Simulation summary

[DFT-PBEsol] cubic PtIn7 [Fm-3m, No. 225]: unit-cell volume (32 atoms) = 728.2 Å³, volume per atom = 22.75 Å³
[LAK] HfWN2 [P-6]: unit-cell volume (12 atoms) = 141.3 Å³
[DFT-PBEsol] orthorhombic ScNbGa2Sb2 [Amm2, No. 38]: unit-cell volume (12 atoms) = 232.5 Å³
[r²SCAN+rVV10] KNa3Cl4 [Pm-3m]: unit-cell volume (8 atoms) = 194.2 Å³
[r²SCAN+U] monoclinic LiFeTiO4 [Cm, No. 8]: unit-cell volume = 587.4 Å³, number of formula units Z = 8
[DFT-PBEsol] orthorhombic ScAlN2 [Pmn21, No. 31]: unit-cell volume = 93.05 Å³, number of formula units Z = 2
[SevenNet-l3i5 (machine-learned potential)] monoclinic Mg2CdZnTe4 [Pm, No. 6]: unit-cell volume = 269.8 Å³, number of formula units Z = 1
[PET-MAD-S 1.6 (machine-learned potential)] tetragonal NbS [I41md, No. 109]: unit-cell volume = 125.8 Å³, number of atoms in the cell = 8, volume per atom = 15.72 Å³